DFT results

When Ag4Zn15Al (space group P4/mmm) is calculated with DFT-r2SCAN, the width of hyperbolic range is 0.00 eV and the mean interband ε2 from 800 to 2500 nm is 64.
When W4Mo3Cr (space group P4/mmm) is calculated with DFT-r2SCAN, the unscreened plasma energy of free electrons is 6.08 eV, the least unscreened plasma energy over polarisations is 5.66 eV, the lowest plasmon is 15.74 eV, the sunlight absorbed by an opaque piece is 36 %, the daylight through a 10 nm film is 17 % and the width of hyperbolic range is 0.00 eV.
We ran r²SCAN+rVV10 on Ba3Sn2O7 (space group Cmmm) and found that its calculated least direct gap slope with log volume is -3.65 eV and its hydrostatic bulk modulus is 69.7 GPa.
When nickel dinitrate (Ni(NO3)2) (space group Pa-3) (temperature: 300) is calculated with DFT-HSE06, the share of the heat-carrying phonons' scattering that is by four-phonon collisions at 300 K by the Boltzmann equation in HSE06 is 41.0 % and the free path beyond which half of the heat is carried at 300 K by the Boltzmann equation in HSE06 is 9.7 nm.
When Sn2OFBr (space group Cmme) is calculated with DFT-PBEsol, the static permittivity is 55.8.
When LaMgAgGe2 (space group I-4m2) is calculated with DFT-r2SCAN, the quadrupole coupling size (Mg) is 3.59 MHz, the highest NQR line (Mg) is 1.08 MHz, the field gradient Vzz (Ag) is -2.80 ×10²¹ V/m², the field gradient's asymmetry (Ag) is 0.00, the field gradient Vzz (Ge) is 10.2 ×10²¹ V/m² and the field gradient's asymmetry (Ge) is 0.65.
When a substitutional Si dopant in α-boron (space group R-3m) (site 18h at 0.14 0.86 0.14) is calculated with r²SCAN with HSE06 band edges, the transition level above valence band (+1/0) is 1.11 eV, the transition level below conduction band (+1/0) is 0.99 eV, the transition level above valence band (0/-1) is 1.69 eV and the transition level below conduction band (0/-1) is 0.42 eV.
We ran DFT-r2SCAN on TlPaOS2 (space group P4/mmm) and found that its electron mass (in the ab plane) is 1.4 m_e and its electron mass (along c) is 5.7 m_e.
We ran DFT-HSE06 on the (100) surface of Ni3Sb (space group I4/mmm) (5.5 Å film) and found that its work function is 4.58 eV.
When Ti5NiPd4 (space group P4/mmm) is calculated with DFT-r2SCAN, the Curie Weiss temperature is 239 K.
When BiCdSe2I (space group C2/m) is calculated with r²SCAN+rVV10 shifted to the HSE06 gap, the refractive index at 589 nm (at 39° from c) is 3.33, the refractive index at 589 nm (at 40° from a) is 3.78 and the refractive index at 589 nm (along b) is 3.86.
When Ga on the Ge site in alpha-Ga4GeO8 is calculated with DD-RSH-CAM (remark: further charges may be stable), the zero phonon line (electron capture at charge 0) is 3.67 eV, the relaxation energy (electron capture at charge 0) is 1.53 eV, the mean phonon energy (electron capture at charge 0) is 54 meV, the lower bound on the Huang Rhys factor (electron capture at charge 0) is 28.0, the classical barrier to nonradiative capture (electron capture at charge 0) is 0.76 eV and the emission peak if radiative (electron capture at charge 0) is 2.15 eV.
We ran DFT-PBEsol on Cr4BC (space group P4/mbm) and found that its bulk modulus is 332 GPa.
When Zr2RuGe (space group P21/m) (on the lattice of Zr2CoGe) is calculated with DFT-r2SCAN (remark: without LO-TO splitting), the top optical phonon is 258 cm-1.
We ran DFT-r2SCAN on IrZn2Ga (space group P63/mmc) and found that its quadrupole coupling size (Ga) is 72.3 MHz and its highest NQR line (Ga) is 36.2 MHz.
When CsY2InS4 (space group P-6m2) is calculated with r²SCAN+rVV10 shifted to the HSE06 gap, the refractive index at 589 nm (across c) is 2.61 and the refractive index at 589 nm (along c) is 2.64.
We ran DFT-PBEsol on Sc2SbSe (space group P-6m2) and found that its lowest optical phonon at the zone centre (negative if imaginary) is 134.1 cm⁻¹, its resistivity from phonons at 300 K (in the basal plane) is 26.90 μΩ cm, its resistivity from phonons at 300 K (along c) is 32.27 μΩ cm, its electron-phonon coupling constant λ is 0.226 and its electrons' mean free path at 300 K is 7.599 nm.
We ran DFT-r2SCAN on Mg at the B position in c-boron nitride and found that its transition level above valence band (+1/0) is -0.09 eV and its transition level above valence band (0/-1) is 0.38 eV.
When TiRh3Al2 (space group P4/mmm) is calculated with DFT-r2SCAN (remark: elastically unstable), the density is 8.22 g/cm³.
We ran HSE06+SOC on electrons in Zr3Ni4Ge4 (space group Immm) and found that its Seebeck coefficient at 900 K (doping 1e+18 per cm³) is 20 μV/K, its Seebeck coefficient at 900 K (doping 1e+19 per cm³) is 20 μV/K, its Seebeck coefficient at 900 K (doping 1e+20 per cm³) is 19 μV/K and its Seebeck coefficient at 900 K (doping 1e+21 per cm³) is 7 μV/K.
When CuCoFeF6 (space group P42nm) (at 300 K) is calculated with r²SCAN+U, the lattice thermal conductivity is 3.0 W/(m K), the isotopically pure lattice thermal conductivity is 3.0 W/(m K), the lattice thermal conductivity in 100 nm grains is 2.7 W/(m K), the lattice thermal diffusivity is 0.96 mm²/s, the isochoric heat capacity is 3.09 MJ/(m³ K) and the heat capacity weighted anharmonic linewidth percent of frequency is 5.5.
We ran DFT-HSE06 on CaCuN (space group P4/mmm) and found that its calculated least direct gap is 1.16 eV, its calculated band gap with spin-orbit coupling is 0.42 eV and its calculated least direct gap with spin-orbit coupling is 1.12 eV.
When a Zn interstitial in columbite-type zinc metavanadate is calculated with r²SCAN with HSE06 band edges, the unpaired electrons (charge +2) is 0.00 and the unpaired electrons (charge +1) is 1.
When GdYV2O8 (space group I-4m2) is calculated with DFT-r2SCAN, the energy above hull is 1 meV/atom, the cohesive energy is 6.62 eV/atom and the density is 4.87 g/cm³.